Simulation summary

We ran r²SCAN+U shifted to the HSE06 gap on Ba2FeF6 [Cmce] and found that its onset of direct absorption at 1 per μm is 4.58 eV, its calculated onset above band gap is 0.09 eV, its onset of direct absorption at 10 per μm is 7.99 eV, its direct absorption at 589 nm is 0.00 per μm and its efficiency of an ideal solar cell 0.5 μm thick by direct absorption is 0.0 %.

When Ho2Au5F21 [P-1] is calculated with r²SCAN shifted to the HSE06 gap (remark: 4f levels left out), the onset of direct absorption at 1 per μm is 4.19 eV, the calculated onset above band gap is 0.17 eV, the onset of direct absorption at 10 per μm is 5.82 eV, the direct absorption at 589 nm is 0.00 per μm and the efficiency of an ideal solar cell 0.5 μm thick by direct absorption is 0.0 %.